Calculated properties

compound	space group	case	functional	remark	result
Y16Mg3Rh4Al	R3m	-	DFT (r2SCAN)	-	electronic density of states at the Fermi level N(E_F) 0.73 per eV per atom
Sr₅Cu₂Ga	I4/mcm	-	DFT (r2SCAN)	-	V_zz(Cu) -2.15 ×10²¹ V/m²; copper electric field gradient (EFG) asymmetry parameter 0.94; absolute value of the nuclear quadrupole coupling constant of copper 11.4 MHz; highest pure quadrupole resonance frequency of copper 6.51 MHz
Li2ZnSiTe4	I-42m	-	optB88-vdW	-	lowest zone-center optical phonon frequency (negative if imaginary) 51.79 1/cm
Fe2PtAl	P4/mmm	-	DFT (r2SCAN)	-	DOS at the Fermi level (SOC included) 0.58 per eV per atom; cohesive energy with SOC 4.95 eV atom⁻¹
SrCa2F6	I4/mmm	holes	HSE06 + spin-orbit coupling	-	900 K Seebeck coefficient when doped to 1e+18 carriers per cubic centimeter 926 μV/K; 900 K Seebeck coefficient when doped to 1e+19 carriers per cubic centimeter 727 μV/K; 900 K Seebeck coefficient when doped to 1e+20 carriers per cubic centimeter 529 μV/K; 900 K Seebeck coefficient when doped to 1e+21 carriers per cubic centimeter 333 μV/K
NbAuAl	I4mm	-	WC	-	near-Fermi-level density of states (DOS, window half-width ≈ 0.2 eV) 0.586 states/eV per atom; ⟨v_F⟩ 3.665 10⁵ m/s; total-energy difference E − E_P63/mmc -5.04 meV per atom
V6WSi	Pm-3	Mo substituting for V, 1 in 24	r2SCAN+SOC	-	near-Fermi-level density of states (DOS, window half-width ≈ 0.4 eV) 0.843 states/eV per atom
PbZnS₂	P3m1	-	HSE06@PBE	-	calculated E_g 1.5 eV
Na2Mg2NiH6	Pnma	H vacancy, site 8d at 0.22 0.48 0.87	r2SCAN with HSE06 band edges	-	ZPL energy for electron capture by the +1 charge state 1.62 eV; Franck–Condon relaxation energy on electron trapping by the +1 charge state 0.72 eV; mean energy of the phonons coupled to electron capture by a center of charge +1 50 meV; lower bound on the HR factor for electron capture at charge +1 14.2; classical ΔE_b for nonradiative electron capture at charge +1 0.29 eV; emission maximum assuming radiative electron capture by a center of charge +1 0.91 eV
TcRu	P6̄m2	-	DFT (r2SCAN)	-	shear modulus μ 189 GPa; Young's modulus 477 GPa
K₂PbVCl₆	P1̄	-	r2SCAN+U+rVV10 shifted to the HSE06 gap	-	index of refraction at 33° to the a-axis for a wavelength of 589 nm 1.84; n_b(589 nm) 1.85; refractive index at 589 nm nearly normal to the ab plane 1.87
Ba2CdAs2	Cmc21	holes	r2SCAN + spin-orbit coupling	The undoped crystal's own electrons and holes change the coefficient by 10 μV/K or more up to 10¹⁸ per cm³ at 900 K, and the second set's often at heavier doping and lower temperature too. Those values hang on the gap, and on giving electrons and holes the same relaxation time. r2SCAN usually makes a gap too narrow. HSE06 gives these bands a gap of 1.03 eV	600 K Seebeck coefficient when doped to 1e+18 carriers per cubic centimeter 537 μV/K; 600 K Seebeck coefficient when doped to 1e+19 carriers per cubic centimeter 344 μV/K; 600 K Seebeck coefficient when doped to 1e+20 carriers per cubic centimeter 178 μV/K; 600 K Seebeck coefficient when doped to 1e+21 carriers per cubic centimeter 72 μV/K
P63/mmc NbSe2(0001) on Fd-3m Si(111)	-	-	r2SCAN+rVV10	-	closest atomic contact across the interface 2.34 Å
ZrMnZn₁₁	C2/m	-	DFT (r2SCAN)	-	bulk modulus 104 GPa
Mg₄Zn₂Te₃S₃	P1	-	DFT (PBEsol)	-	lowest zone-center optical phonon frequency (negative if imaginary) 46.92 1/cm; orientationally averaged electronic relative permittivity ε_r,∞ 5.895; n_∞ (orientational average) 2.428
Ir₃Ge₇(100)	Im3̄m	a half layer of Ge termination above IrGe₄	DFT (r2SCAN)	-	specific surface energy 1.2 J m⁻²
Sr₂AlO₃H	I4mm	at 12 GPa	DFT (PBEsol)	-	cell volume per atom 12 Å^3/atom
MgMoTeO₆	P2₁2₁2	-	r2SCAN and r2SCAN+rVV10	signs depend on the cell's orientation	electro-optic tensor element r52 -4.15 pm/V; electro-optic tensor element r41 -3.16 pm/V; electro-optic tensor element r63 -2.06 pm/V
Mg2ZrPd2	Cmmm	-	DFT (r2SCAN)	-	absolute value of the nuclear quadrupole coupling constant of zirconium 15.8 MHz; highest pure quadrupole resonance frequency of zirconium 4.73 MHz; V_zz(Pd) -2.61 ×10²¹ V/m²; palladium electric field gradient (EFG) asymmetry parameter 0.34; absolute value of the nuclear quadrupole coupling constant of palladium 41.7 MHz; highest pure quadrupole resonance frequency of palladium 12.3 MHz
Fr₂Cd₂O₃	C2/m	-	DFT (r2SCAN)	-	electron effective mass 0.25 m₀
Pb₅SnS₃Te₃	P3m1	+2.4% uniaxial strain along [0001], other dimensions held	hybrid DFT (HSE06)	-	calculated E_g^dir 1.025 eV; total energy per atom referenced to zero strain 2.871 meV per atom; uniaxial stress (tension positive) 1.053 GPa
KCuCl2F	I4/mcm	-	DFT (r2SCAN)	-	electron effective mass 2.60 m₀
VI₂Br	C2/m	-	hybrid DFT (HSE06)	-	calculated smallest direct band-gap energy E_g,dir 1.45 eV; bandgap calculated with spin–orbit coupling (SOC) 1.33 eV
TaSi₁₅B₈P₈(101̄)	C2	-	DFT (r2SCAN)	may be polar	specific surface energy 1.6 J m⁻²